Calculated properties

According to DFT (r2SCAN), YCuSe2 (P1, #1) has an E above hull of 80 meV per atom, an energy of cohesion of 4.62 eV per atom and a volumetric mass density of 5.35 g/cc. Experimentally, YCuSe2 (trigonal, P-3) has a density of 5.57 g/cm³ (X-ray).
According to DFT (r2SCAN), Na2PbF6 (P-31m) has an E above hull of 0.0 meV per atom, an energy of cohesion of 3.71 eV per atom, a volumetric mass density of 4.77 g/cc and a SOC-corrected formation energy of -2.541 eV per atom.
According to DFT (r2SCAN), CsPb2GaF8 (P-1, #2) has an E above hull of 41 meV per atom, an energy of cohesion of 4.10 eV per atom, a volumetric mass density of 6.29 g/cc and a SOC-corrected formation energy of -2.694 eV per atom.
According to r2SCAN+rVV10, AsPO4 (Pnma, #62) has an E above hull of 0.0 meV per atom, an energy of cohesion of 4.92 eV per atom and a volumetric mass density of 3.79 g/cc.
According to DFT (r2SCAN), Ba2HfSnO6 (Fm-3m, #225) has an E above hull of 0.0 meV per atom, an energy of cohesion of 6.15 eV per atom, a volumetric mass density of 7.75 g/cc and a SOC-corrected formation energy of -3.074 eV per atom.
At the r2SCAN+U level, TiTaVO6 (P42nm) shows an E above hull of 4 meV per atom, a volumetric mass density of 6.38 g/cc and a SOC-corrected formation energy of -3.068 eV per atom.
At the r2SCAN+rVV10 level, CuTiPSe5 (P-1) shows an E above hull of 0.0 meV per atom, an energy of cohesion of 3.86 eV per atom and a volumetric mass density of 4.67 g/cc.
According to r2SCAN+rVV10, CsLiGeP2 (C2/m, #12) has an E above hull of 56 meV per atom, an energy of cohesion of 3.19 eV per atom and a volumetric mass density of 3.60 g/cc.
At the r2SCAN+rVV10 level, MgGa2Cl6 (C2/c, #15) shows an E above hull of 65 meV per atom, an energy of cohesion of 3.27 eV per atom and a volumetric mass density of 2.75 g/cc.
According to r2SCAN+U, NaFeW2O8 (P2/c) has an E above hull of 0.0 meV per atom and a volumetric mass density of 6.76 g/cc.
At the DFT (r2SCAN) level, Rb4MgPu3O12 (Im-3m, #229) shows an E above hull of 56 meV per atom, an energy of cohesion of 4.96 eV per atom, a volumetric mass density of 7.04 g/cc and a SOC-corrected formation energy of -2.610 eV per atom.
According to DFT (r2SCAN), CaLa2NpN4 (Fmm2, #42) has an E above hull of 40 meV per atom, an energy of cohesion of 5.67 eV per atom, a volumetric mass density of 7.40 g/cc and a SOC-corrected formation energy of -1.495 eV per atom.